Simulation summary

Formula & Space group & Theory & Result \\
\hline
ClF$_5$ & Pnma & r2SCAN & shear modulus G 2 GPa; Young's modulus 6 GPa \\
YCu$_2$Sb$_2$O$_4$Se$_2$ & I4/mmm & r²SCAN+rVV10 & shear modulus G 47.1 GPa; Young's modulus 118 GPa; Poisson's ratio (μ) 0.25; density 6.54 g/cm^3; bulk modulus 73.1 GPa; universal anisotropy factor A$_U$ 0.71 \\
tetragonal As2 La4 Nd1 O6 P2 Ru4 & I4/mmm & r2SCAN & shear modulus G 44 GPa; Young's modulus 113 GPa \\
HgFe(SCN)$_4$ & I-4 & r2SCAN & shear modulus G 4.4 GPa; Young's modulus 11.3 GPa; Poisson's ratio (μ) 0.28; density 2.87 g/cm^3; bulk modulus 6.1 GPa; universal anisotropy factor A$_U$ 3.2 \\